DFT results

PBEsol+DMFT gives TaW2Mo (P4mm) a coefficient of the T-linear term in the electronic heat capacity of 3.932 mJ/(mol K²).
r2SCAN gives hexagonal Zr5CuBi3 (P6_3/mcm) an isochoric heat capacity CV at T = 50 K of 83.7 J/(mol K), an isochoric heat capacity CV at T = 100 K of 164.7 J/(mol K), an isochoric heat capacity CV at T = 200 K of 206.1 J/(mol K), an isochoric heat capacity CV at T = 298 K of 216.0 J/(mol K), an isochoric heat capacity CV at T = 600 K of 222.3 J/(mol K) and an isochoric heat capacity CV at T = 1000 K of 224.1 J/(mol K).
r2SCAN gives monoclinic Ca3Ga4Ge4 (C2/m) an energy above the hull (EAH) of 85 meV per atom, a cohesive energy of 3.45 eV/atom, an electronic DOS g(EF) of 0.25 per eV per atom, a bare Sommerfeld coefficient of 6.6 mJ/(mol K²) and a mass per unit volume of 4.76 g cm⁻³.
r2SCAN gives Mg3Ag2Bi (P4/mmm) an energy above the hull (EAH) of 98 meV per atom, a cohesive energy of 2.34 eV/atom, an electronic DOS g(EF) of 0.27 per eV per atom, a bare Sommerfeld coefficient of 3.84 mJ/(mol K²), a mass per unit volume of 6.57 g cm⁻³ and a formation energy E_f calculated with spin–orbit coupling (SOC) of -0.138 eV/atom.
PET-OMat, harmonic, at constant volume, on a structure that the potential relaxed and DFT didn't predicts that tetragonal TiTa2AgZnSn2Ge (I4) has a harmonic phonon heat capacity at 298 K calculated with a machine-learned potential of 191.2 J/(mol K).
r2SCAN predicts that G-phase Sc6Ni16Ge7 has an energy above the hull (EAH) of 0.0 meV per atom, a cohesive energy of 4.94 eV/atom, an electronic DOS g(EF) of 0.66 per eV per atom, a bare Sommerfeld coefficient of 45.2 mJ/(mol K²) and a mass per unit volume of 7.40 g cm⁻³.
When CuO (tenorite, C2/c) is measured, the standard entropy is 42.6 J/(mol K) (298.15 K). self-consistent phonons (a learned potential corrected by r2SCAN+U, on DFT's structure as the potential relaxed it when warm) gives triclinic CuO (P-1) (temperature: 300) a SCPH vibrational Helmholtz free energy at room temperature (r2SCAN+U-corrected ML potential) of 30.9 meV per atom, a S_vib at room temperature (SCPH, r2SCAN+U-corrected MLIP) of 41.6 J/(mol K), a minimum temperature with no imaginary phonon modes in SCPH with an r2SCAN+U-corrected interatomic potential of 0.0 K and a SCPH anharmonicity parameter σ at room temperature with an r2SCAN+U-corrected interatomic potential and no zero-point fluctuations of 0.19.
r2SCAN+U predicts that rhombohedral NiMn2Ti3(PO4)6 (R3) has an isochoric heat capacity CV at T = 50 K of 83 J/(mol K), an isochoric heat capacity CV at T = 100 K of 234 J/(mol K), an isochoric heat capacity CV at T = 200 K of 454 J/(mol K), an isochoric heat capacity CV at T = 298 K of 587 J/(mol K), an isochoric heat capacity CV at T = 600 K of 778 J/(mol K) and an isochoric heat capacity CV at T = 1000 K of 846 J/(mol K).